Calculated properties

Crystal & Symmetry & Theory & Result \\
\hline
ScSn2 & I41/amd & r2SCAN & unscreened plasma energy of the conduction electrons 4.30 eV; minimum principal-axis bare plasma energy ħω_p,min 2.91 eV; position of the lowest plasmon resonance 14.55 eV; plasmonic figure of merit −ε′/ε″ at 633 nm 0.21; total solar absorptance of an opaque surface 35 %; daylight transmittance of a 10 nm film 21 % \\
Mg5Zn3 & I4/mmm & r2SCAN & unscreened plasma energy of the conduction electrons 7.92 eV; minimum principal-axis bare plasma energy ħω_p,min 7.85 eV; position of the lowest plasmon resonance 11.56 eV; plasmonic figure of merit −ε′/ε″ at 633 nm 2.0; total solar absorptance of an opaque surface 13 %; daylight transmittance of a 10 nm film 17 % \\
Zr5Ge3B & P63/mcm & r2SCAN & unscreened plasma energy of the conduction electrons 2.81 eV; minimum principal-axis bare plasma energy ħω_p,min 2.03 eV; position of the lowest plasmon resonance 17.87 eV; total solar absorptance of an opaque surface 49 %; daylight transmittance of a 10 nm film 21 %; spectral width of the hyperbolic regime 0.00 eV \\
Ba3Y3MgSe8 & R-3m & r2SCAN+rVV10 & unscreened plasma energy of the conduction electrons 2.26 eV; position of the lowest plasmon resonance 0.98 eV; width of the transparent region above the plasmon frequency 1.98 eV; total solar absorptance of an opaque surface 79 %; daylight transmittance of a 10 nm film 91 %; spectral width of the hyperbolic regime 0.00 eV \\
AgCu2GaTe4 & I-42m & r2SCAN+rVV10 & unscreened plasma energy of the conduction electrons 3.57 eV; minimum principal-axis bare plasma energy ħω_p,min 3.52 eV; position of the lowest plasmon resonance 1.82 eV; width of the transparent region above the plasmon frequency 0.00 eV; total solar absorptance of an opaque surface 55 %; daylight transmittance of a 10 nm film 83 % \\
VMn5Al4 & P4/mmm & r2SCAN & unscreened plasma energy of the conduction electrons 4.56 eV; minimum principal-axis bare plasma energy ħω_p,min 3.32 eV; position of the lowest plasmon resonance 16.96 eV; total solar absorptance of an opaque surface 45 %; daylight transmittance of a 10 nm film 25 %; spectral width of the hyperbolic regime 0.00 eV \\
Ir2CuSn4 & R-3m & r2SCAN & unscreened plasma energy of the conduction electrons 5.57 eV; minimum principal-axis bare plasma energy ħω_p,min 3.86 eV; position of the lowest plasmon resonance 15.58 eV; plasmonic figure of merit −ε′/ε″ at 633 nm 0.05; total solar absorptance of an opaque surface 40 %; daylight transmittance of a 10 nm film 27 % \\
Sr2RuZnN & P4/mmm & r2SCAN & unscreened plasma energy of the conduction electrons 4.72 eV; minimum principal-axis bare plasma energy ħω_p,min 3.62 eV; position of the lowest plasmon resonance 8.47 eV; plasmonic figure of merit −ε′/ε″ at 633 nm 0.64; total solar absorptance of an opaque surface 39 %; daylight transmittance of a 10 nm film 38 % \\